Computed values

formula, symmetry, theory, result
Cu2LaCaSi2, P-3m1, r2SCAN, La 5d orbital occupancy per atom 2.1; DOS-weighted average of E − EF over occupied La 5d states -2.34 eV; La 4f orbital occupancy per atom 0.2; DOS-weighted average of E − EF over occupied La 4f states -1.42 eV; Cu 3d orbital occupancy per atom 9.7; DOS-weighted average of E − EF over occupied Cu 3d states -3.16 eV
NiCo5, P-62m, r2SCAN, Co 3d orbital occupancy per atom 7.8; DOS-weighted average of E − EF over occupied Co 3d states -2.73 eV; Ni 3d orbital occupancy per atom 8.8; DOS-weighted average of E − EF over occupied Ni 3d states -2.41 eV
Sr2FeCrAsO3, P4/nmm, r2SCAN, As 4p orbital occupancy per atom 4.3; occupied As 4p band center relative to the valence band maximum -3.37 eV; O 2p orbital occupancy per atom 5.2; occupied O 2p band center relative to the valence band maximum -4.02 eV
Ba2As, I4/mmm, r²SCAN+rVV10, Ba 5p orbital occupancy per atom 6.0; DOS-weighted average of E − EF over occupied Ba 5p states -14.54 eV; As 4s orbital occupancy per atom 1.8; DOS-weighted average of E − EF over occupied As 4s states -10.14 eV; As 4p orbital occupancy per atom 4.9; DOS-weighted average of E − EF over occupied As 4p states -2.21 eV
Ni13Ca4C4, Cmmm, r2SCAN, Ni 3d orbital occupancy per atom 8.9; DOS-weighted average of E − EF over occupied Ni 3d states -1.86 eV; C 2p orbital occupancy per atom 3.6; DOS-weighted average of E − EF over occupied C 2p states -5.22 eV
RhPd5, P4/mmm, r2SCAN, Rh 4d orbital occupancy per atom 8.1; DOS-weighted average of E − EF over occupied Rh 4d states -2.68 eV; Pd 4d orbital occupancy per atom 9.2; DOS-weighted average of E − EF over occupied Pd 4d states -2.69 eV
UBa2Na2O2S4, P-1, r2SCAN, O 2p orbital occupancy per atom 4.6; occupied O 2p band center relative to the valence band maximum -3.72 eV; S 3p orbital occupancy per atom 5.0; occupied S 3p band center relative to the valence band maximum -1.05 eV
MnZrScSi2, C2/m, r2SCAN, Si 3p orbital occupancy per atom 3.2; DOS-weighted average of E − EF over occupied Si 3p states -3.32 eV
In2ScY, Fm-3m, r2SCAN, Y 4d orbital occupancy per atom 2.3; DOS-weighted average of E − EF over occupied Y 4d states -2.25 eV; Sc 3d orbital occupancy per atom 1.8; DOS-weighted average of E − EF over occupied Sc 3d states -1.48 eV; In 5s orbital occupancy per atom 1.2; DOS-weighted average of E − EF over occupied In 5s states -6.04 eV
ScRh6SiP3, P-6, r2SCAN, Sc 3d orbital occupancy per atom 1.8; DOS-weighted average of E − EF over occupied Sc 3d states -2.94 eV; Rh 4d orbital occupancy per atom 8.3; DOS-weighted average of E − EF over occupied Rh 4d states -3.32 eV; Si 3p orbital occupancy per atom 2.7; DOS-weighted average of E − EF over occupied Si 3p states -4.87 eV
Ti10VSb5, I422, r2SCAN, Ti 3d orbital occupancy per atom 3.0; DOS-weighted average of E − EF over occupied Ti 3d states -1.41 eV; V 3d orbital occupancy per atom 4.0; DOS-weighted average of E − EF over occupied V 3d states -1.46 eV; Sb 5s orbital occupancy per atom 1.5; DOS-weighted average of E − EF over occupied Sb 5s states -10.46 eV
ZnMnS2, P3m1, r2SCAN, Zn 3d orbital occupancy per atom 10; occupied Zn 3d band center relative to the valence band maximum -6.46 eV; Mn 3d orbital occupancy per atom 5.3; occupied Mn 3d band center relative to the valence band maximum -2.34 eV; S 3p orbital occupancy per atom 5.2; occupied S 3p band center relative to the valence band maximum -2.92 eV
minyulite (KAl2(PO4)2(OH)·4H2O), -, r²SCAN+rVV10, P 3p orbital occupancy per atom 1.1; occupied P 3p band center relative to the valence band maximum -4.78 eV; O 2p orbital occupancy per atom 5.1; occupied O 2p band center relative to the valence band maximum -3.10 eV
Ga2SrBa2O6, I4/mmm, r2SCAN, O 2p orbital occupancy per atom 5.2; occupied O 2p band center relative to the valence band maximum -1.95 eV
BiGaCa2P, P21/m, r²SCAN+rVV10, Ga 4s orbital occupancy per atom 1.3; DOS-weighted average of E − EF over occupied Ga 4s states -6.84 eV; Ga 4p orbital occupancy per atom 2.4; Bi 6s orbital occupancy per atom 1.7; DOS-weighted average of E − EF over occupied Bi 6s states -11.03 eV; Bi 6p orbital occupancy per atom 4.0
PuBiBaO6, P-31c, r²SCAN+U, Ba 5p orbital occupancy per atom 5.9; occupied Ba 5p band center relative to the valence band maximum -10.37 eV; Bi 6s orbital occupancy per atom 1.8; occupied Bi 6s band center relative to the valence band maximum -7.14 eV; Bi 6p orbital occupancy per atom 1.2; occupied Bi 6p band center relative to the valence band maximum -3.35 eV